Computed values

compound & system & functional & MLIP migration barrier of interstitial Cu along the lowest-energy path [eV] \\
\hline
double perovskite barium indium niobate & ion: Cu, by: interstitial, directions: 1 & a learned potential (on structures that it relaxed and DFT didn't) & 0.99 \\